{"compound": "Cu5Zn3", "space_group": "P4/mmm", "method": "r2SCAN", "cell volume (8 atoms) [Å³]": 97.52}
{"compound": "CaPtSi", "space_group": "P21/c, no. 14", "method": "PBEsol", "unit cell volume [Å³]": 230.5, "number of formula units Z": 4}